At the r2SCAN meta-GGA level, SmPdSn (Pnma) shows a conventional cell volume of 274.3 Å³ and a number of formula units Z of 4.

According to TPSS, Mg3SeTe2 (Imm2) has a conventional cell volume (12 atoms) of 379.5 Å³.

At the DFT-LDA level, Mg8Zr2As3Se7 (No. 166) shows a conventional cell volume (hexagonal axes) of 1175 Å³ and a number of atoms in the cell of 60.

According to PET-OMAD-S (machine-learned potential), VRh2Pt (No. 123) has a conventional cell volume (4 atoms) of 54.28 Å³.

According to DFT (PBE), BiGaO3 (R3c) has a conventional cell volume (hexagonal axes, 30 atoms) of 378.4 Å³.

At the BEEF-vdW level, Ti4Nb7Mo (No. 139) shows a conventional cell volume (Z = 2) of 420.1 Å³.

At the r2SCAN meta-GGA level, CaSb2Te4 (No. 166) shows a conventional cell volume (hexagonal axes) of 715.3 Å³ and a number of atoms in the cell of 21.

According to DFT (PBEsol), In3GaAl2As2Sb4 (No. 5) has a conventional cell volume of 560.4 Å³, a number of atoms in the cell of 24 and a volume per atom of 23.35 Å³.

According to r2SCAN meta-GGA, CdAgRhH6 (F-43m) has a conventional cell volume of 324.8 Å³ and a number of atoms in the cell of 36.

At the r2SCAN meta-GGA level, VCrGaC (No. 187) shows a conventional cell volume (8 atoms) of 92.96 Å³.

At the DFT (PBE) level, Co3Ni4Cu (No. 99) shows a conventional cell volume (Z = 1) of 88.11 Å³ and a volume per atom of 11.01 Å³.

At the r2SCAN, at 300 K with vibrations level, zircon-type LuPO4 (I41/amd) shows a conventional cell volume of 277.4 Å³, a number of formula units Z of 4 and a volume per atom of 11.56 Å³.

According to r2SCAN meta-GGA, InGa2AlSb4 (No. 160) has a conventional cell volume (hexagonal axes, 24 atoms) of 733.2 Å³.

At the r2SCAN meta-GGA level, MgMo2N3 (P63/mmc) shows a conventional cell volume (Z = 2) of 118.4 Å³.

According to SevenNet-0 (machine-learned potential), GaAlO3 (No. 161) has a conventional cell volume (hexagonal axes, Z = 6) of 280.6 Å³ and a volume per atom of 9.352 Å³.

At the SevenNet-0 (machine-learned potential) level, BaCaTi2O6 (No. 99) shows a conventional cell volume of 129.0 Å³, a number of formula units Z of 1 and a volume per atom of 12.90 Å³.

According to HSE06 hybrid DFT, RhIr2Al4 (No. 166) has a conventional cell volume (hexagonal axes) of 307.6 Å³ and a number of atoms in the cell of 21.

At the r2SCAN meta-GGA level, Rb5TlS4 (No. 111) shows a conventional cell volume (Z = 1) of 377.1 Å³.

According to r2SCAN meta-GGA, BeHg4Te5 (I-4) has a conventional cell volume of 648.1 Å³ and a number of atoms in the cell of 20.

According to PET-OMAD-S (machine-learned potential), Ga4AlAs5 (No. 44) has a conventional cell volume of 455.3 Å³, a number of formula units Z of 2 and a volume per atom of 22.76 Å³.

According to r2SCAN+rVV10, IST (In3SbTe2) (No. 71) has a conventional cell volume of 346.1 Å³ and a number of formula units Z of 2.

At the r2SCAN meta-GGA level, skutterudite rhodium triphosphide shows a conventional cell volume (Z = 8) of 517.1 Å³ and a volume per atom of 16.16 Å³.

At the r2SCAN meta-GGA level, Cd4Al6O12Se (I-43m) shows a conventional cell volume of 704.3 Å³, a number of formula units Z of 2 and a volume per atom of 15.31 Å³.

According to revTPSS, NaCl-type ytterbium phosphide has a conventional cell volume (Z = 4) of 171.5 Å³.